Computed values

formula, symmetry, theory, result
Zr3Pt12Ga, P4/mmm, r2SCAN meta-GGA, Ga 4p orbital occupancy per atom 2.1; centroid of the occupied Ga 4p PDOS (EF = 0) -4.96 eV
InIrRuZr, F-43m, r2SCAN meta-GGA, In 5s orbital occupancy per atom 1.1; centroid of the occupied In 5s PDOS (EF = 0) -7.15 eV; In 5p orbital occupancy per atom 2.2; centroid of the occupied In 5p PDOS (EF = 0) -3.97 eV
TaRhB, Cmcm, r2SCAN meta-GGA, Ta 5d orbital occupancy per atom 3.8; centroid of the occupied Ta 5d PDOS (EF = 0) -3.54 eV; Rh 4d orbital occupancy per atom 8.2; centroid of the occupied Rh 4d PDOS (EF = 0) -2.85 eV; B 2p orbital occupancy per atom 2.6; centroid of the occupied B 2p PDOS (EF = 0) -5.09 eV
C4H9B5La2O15, Cc, r2SCAN+rVV10, La 5d orbital occupancy per atom 1.0; occupied La 5d band centre relative to the VBM -2.95 eV; La 4f orbital occupancy per atom 0.2; occupied La 4f band centre relative to the VBM -1.95 eV; H 1s orbital occupancy per atom 0.5; occupied H 1s band centre relative to the VBM -4.47 eV
GdAsO3, P21/c, r2SCAN meta-GGA, Gd 5d orbital occupancy per atom 1.1; occupied Gd 5d band centre relative to the VBM -3.69 eV; Gd 4f orbital occupancy per atom 7.1; occupied Gd 4f band centre relative to the VBM -3.93 eV; As 4s orbital occupancy per atom 1.1; occupied As 4s band centre relative to the VBM -7.49 eV
Nb3TaLi4O12, R3, r2SCAN meta-GGA, Ta 5d orbital occupancy per atom 2.3; occupied Ta 5d band centre relative to the VBM -3.28 eV; Nb 4d orbital occupancy per atom 2.5; occupied Nb 4d band centre relative to the VBM -3.33 eV; O 2p orbital occupancy per atom 4.9; occupied O 2p band centre relative to the VBM -1.88 eV
CrY6Ge2S14, P1, r2SCAN meta-GGA, S 3p orbital occupancy per atom 4.7; occupied S 3p band centre relative to the VBM -4.06 eV
Ac3O4At, P4/mmm, r2SCAN meta-GGA, At 6p orbital occupancy per atom 5.2; occupied At 6p band centre relative to the VBM -1.85 eV
Ga7InMg3, Cmcm, r2SCAN meta-GGA, Ga 4p orbital occupancy per atom 2.3; centroid of the occupied Ga 4p PDOS (EF = 0) -3.55 eV
ZnZr4C2S, P-6m2, r2SCAN meta-GGA, Zr 4d orbital occupancy per atom 3.0; centroid of the occupied Zr 4d PDOS (EF = 0) -2.75 eV; Zn 3d orbital occupancy per atom 9.9; centroid of the occupied Zn 3d PDOS (EF = 0) -6.72 eV; C 2p orbital occupancy per atom 3.3; centroid of the occupied C 2p PDOS (EF = 0) -3.21 eV
Pu3PdRb2O12, R-3, r2SCAN+U, Pu 5f orbital occupancy per atom 4.8; occupied Pu 5f band centre relative to the VBM -1.99 eV; O 2p orbital occupancy per atom 4.5; occupied O 2p band centre relative to the VBM -2.77 eV
InAu5Ag6, Immm, r2SCAN meta-GGA, Ag 4d orbital occupancy per atom 9.9; centroid of the occupied Ag 4d PDOS (EF = 0) -4.79 eV; Au 5d orbital occupancy per atom 9.8; centroid of the occupied Au 5d PDOS (EF = 0) -4.41 eV; In 5s orbital occupancy per atom 1.4; centroid of the occupied In 5s PDOS (EF = 0) -6.09 eV
TiSbS2, R-3m, r2SCAN meta-GGA, Ti 3d orbital occupancy per atom 2.8; centroid of the occupied Ti 3d PDOS (EF = 0) -3.21 eV; Sb 5s orbital occupancy per atom 1.9; centroid of the occupied Sb 5s PDOS (EF = 0) -8.98 eV; Sb 5p orbital occupancy per atom 2.8; centroid of the occupied Sb 5p PDOS (EF = 0) -3.40 eV
TiBa2O3F, P4/nmm, r2SCAN+U, Ba 5p orbital occupancy per atom 5.8; occupied Ba 5p band centre relative to the VBM -13.70 eV; Ti 3d orbital occupancy per atom 2.2; occupied Ti 3d band centre relative to the VBM -3.34 eV; O 2p orbital occupancy per atom 5.1; occupied O 2p band centre relative to the VBM -4.40 eV
PaYNa2Te4, P2/m, r2SCAN+rVV10, Te 5p orbital occupancy per atom 4.7; centroid of the occupied Te 5p PDOS (EF = 0) -3.35 eV
CuVSi2, P4/nmm, r2SCAN meta-GGA, V 3d orbital occupancy per atom 4.3; centroid of the occupied V 3d PDOS (EF = 0) -2.04 eV; Cu 3d orbital occupancy per atom 9.7; centroid of the occupied Cu 3d PDOS (EF = 0) -4.01 eV; Si 3p orbital occupancy per atom 2.9; centroid of the occupied Si 3p PDOS (EF = 0) -4.52 eV
Ca3ScMg4, P4/mmm, r2SCAN meta-GGA, Sc 3d orbital occupancy per atom 2.1; centroid of the occupied Sc 3d PDOS (EF = 0) -0.86 eV
Ga2In2La, I4/mmm, r2SCAN meta-GGA, La 5d orbital occupancy per atom 2.1; centroid of the occupied La 5d PDOS (EF = 0) -2.25 eV; La 4f orbital occupancy per atom 0.2; centroid of the occupied La 4f PDOS (EF = 0) -1.18 eV; In 5s orbital occupancy per atom 1.0; centroid of the occupied In 5s PDOS (EF = 0) -6.10 eV
OsAcRa2O6, Fm-3m, r2SCAN meta-GGA, O 2p orbital occupancy per atom 4.9; occupied O 2p band centre relative to the VBM -3.27 eV
Mg3Sb2, Ia-3, r2SCAN+rVV10, Sb 5s orbital occupancy per atom 1.8; occupied Sb 5s band centre relative to the VBM -8.78 eV; Sb 5p orbital occupancy per atom 5.0; occupied Sb 5p band centre relative to the VBM -1.80 eV
Os2KRbO8, I-4m2, r2SCAN meta-GGA, O 2p orbital occupancy per atom 4.7; occupied O 2p band centre relative to the VBM -5.03 eV
NiRh4Ga3, Pmmm, r2SCAN meta-GGA, Ni 3d orbital occupancy per atom 8.6; centroid of the occupied Ni 3d PDOS (EF = 0) -2.18 eV; Rh 4d orbital occupancy per atom 8.4; centroid of the occupied Rh 4d PDOS (EF = 0) -2.93 eV; Ga 4s orbital occupancy per atom 1.0; centroid of the occupied Ga 4s PDOS (EF = 0) -7.93 eV
Sn2Ga3Mg8, Cmmm, r2SCAN meta-GGA, Sn 5p orbital occupancy per atom 4.3; centroid of the occupied Sn 5p PDOS (EF = 0) -2.28 eV
PtPd2V, P21/m, r2SCAN meta-GGA, V 3d orbital occupancy per atom 3.7; centroid of the occupied V 3d PDOS (EF = 0) -2.43 eV; Pd 4d orbital occupancy per atom 9.3; centroid of the occupied Pd 4d PDOS (EF = 0) -3.18 eV; Pt 5d orbital occupancy per atom 8.9; centroid of the occupied Pt 5d PDOS (EF = 0) -3.94 eV
Zn2SiO4, Pnma, r2SCAN meta-GGA, Zn 3d orbital occupancy per atom 10; occupied Zn 3d band centre relative to the VBM -4.18 eV; Si 3p orbital occupancy per atom 0.9; occupied Si 3p band centre relative to the VBM -4.59 eV; O 2p orbital occupancy per atom 5.3; occupied O 2p band centre relative to the VBM -3.11 eV
VCeAsO, P4/nmm, r2SCAN meta-GGA, Ce 5d orbital occupancy per atom 1.6; centroid of the occupied Ce 5d PDOS (EF = 0) -4.49 eV; Ce 4f orbital occupancy per atom 1.1; centroid of the occupied Ce 4f PDOS (EF = 0) -1.18 eV; V 3d orbital occupancy per atom 4.0; centroid of the occupied V 3d PDOS (EF = 0) -1.65 eV
Na2B2S7, C2/c, r2SCAN meta-GGA, B 2p orbital occupancy per atom 2.4; S 3p orbital occupancy per atom 4.4; occupied S 3p band centre relative to the VBM -3.04 eV
RhRu6V5, Immm, r2SCAN meta-GGA, V 3d orbital occupancy per atom 3.8; centroid of the occupied V 3d PDOS (EF = 0) -2.68 eV; Ru 4d orbital occupancy per atom 7.3; centroid of the occupied Ru 4d PDOS (EF = 0) -3.22 eV; Rh 4d orbital occupancy per atom 8.2; centroid of the occupied Rh 4d PDOS (EF = 0) -3.30 eV
Y5La11O24, C2, r2SCAN meta-GGA, La 5d orbital occupancy per atom 1.2; occupied La 5d band centre relative to the VBM -1.81 eV; La 4f orbital occupancy per atom 0.2; occupied La 4f band centre relative to the VBM -0.97 eV; Y 4d orbital occupancy per atom 1.1; occupied Y 4d band centre relative to the VBM -1.79 eV
NpAlNaO5, C2/c, r2SCAN+U, O 2p orbital occupancy per atom 4.8; occupied O 2p band centre relative to the VBM -1.96 eV
PbK3Rb3I8, R-3m, r2SCAN+rVV10, Pb 6p orbital occupancy per atom 1.6; I 5p orbital occupancy per atom 5.6; occupied I 5p band centre relative to the VBM -0.91 eV
monoclinic Co4Al13, C2/m, r2SCAN meta-GGA, Co 3d orbital occupancy per atom 8.1; centroid of the occupied Co 3d PDOS (EF = 0) -2.27 eV; Al 3p orbital occupancy per atom 2.2; centroid of the occupied Al 3p PDOS (EF = 0) -4.53 eV